Simulation summary

Compound; Space group; System; Method; Remark; Surface energy σ [J/m^2]
V8Ga (5-4-13) surface; No. 148; -; DFT-r2SCAN; -; 2.56
Sn2Ge3SeTe4 (11-20) surface; No. 160; 6.5 Å thick film; DFT-HSE06; doubtful: the cell's symmetry or starting geometry may have kept it from a lower structure; 0.33
K2SnCl4·H2O (011) surface; No. 62; top layer K, then ClH; DFT-r2SCAN; -; 0.14
SiSF8 (100) surface; No. 81; -; r2SCAN+rVV10; -; 0.03
CaIrO3; Pnma; (101) surface; DFT-r2SCAN; -; 1.50
BaCa2MnPHF4; R3m; (01-18) surface; DFT-r2SCAN; -; 0.72
V3Ru4Si (11-23) surface; No. 166; -; DFT-r2SCAN; -; 2.74
Cd3ZnTe4; P-43m; (331) surface; r2SCAN+rVV10; -; 0.47
CaBAsO5 (110) surface; No. 15; -; DFT-r2SCAN; -; 0.65
LiNO3; R-3c; (10-14) surface, ending in O over LiNO; DFT-r2SCAN; -; 0.21
Nb3Mo3SnGe (12-32) surface; No. 146; -; DFT-r2SCAN; -; 2.41
HfNbAs (101) surface; No. 62; -; DFT-r2SCAN; -; 1.96
L12 Fe3Ga (221) surface; -; -; DFT-r2SCAN; -; 2.20
RbInTe2 (211) surface; No. 140; -; DFT-r2SCAN; -; 0.24
TlHgAsS3 (111) surface; No. 64; top layer S (out of TlS), then Hg, S, As (out of AsS), S (out of AsS), As (out of AsS), S, Hg, S (out of AsS), Tl, Tl (out of TlS) and S; r2SCAN+rVV10; -; 0.47
PbSnSTe (010) surface; No. 8; 6.4 Å thick film; PET-OMat-S (machine-learned potential); -; 0.34